Computed values

hybrid DFT (HSE06) gives RbMnBr<sub>2</sub>Cl [#166] a calculated least direct gap of 4.64 eV.

HSE06 (on a learned potential's structures, which DFT didn't relax again where its forces were small, with any size correction from that potential's own relaxations, and in HSE06's lattice) gives MgNb<sub>2</sub>O<sub>6</sub> [#113] (remark: here with no correction for the supercell's size) a migration barrier for O by vacancies in all three directions, by HSE06 of 2.84 eV.

BEEF-vdW, on RPBE's structures gives the ε-Ti<sub>2</sub>N(110) surface [#136] an adsorption energy of H by BEEF-vdW of -1.13 eV.

DFT (r2SCAN) predicts that Mn<sub>3</sub>FeN [#65] has a nearest neighbours (Mn–N) of 1.93 Å and a nearest neighbours (Fe–Fe) of 2.63 Å.

hybrid DFT (HSE06) gives N substituting for O in Ba<sub>2</sub>YTaO<sub>6</sub> [#87] (site 4e at 0 0 0.26) a transition level above valence band (+3/+2) of 0.96 eV, a transition level below conduction band (+3/+2) of 4.10 eV, a transition level above valence band (+2/0) of 1.71 eV, a transition level below conduction band (+2/0) of 3.35 eV, a transition level above valence band (0/-1) of 1.94 eV and a transition level below conduction band (0/-1) of 3.12 eV.

hybrid DFT (HSE06) predicts that CsCo<sub>2</sub>MnBr<sub>8</sub> [#148] has a calculated gap of one spin of 4.56 eV.

DFT (r2SCAN) gives RhPd3Sn4 [Pm] a shear modulus of 42.3 GPa, a Young's modulus of 114 GPa, a Poisson ratio of 0.34, a density of 9.72 g/cm³, a hydrostatic bulk modulus of 118 GPa and a universal anisotropy index of 2.7.

DFT (r2SCAN) gives AgIrF<sub>5</sub> [#15] a hole mass (along c) of 2.0 m_e and a hole mass (normal to the bc plane) of 6.9 m_e.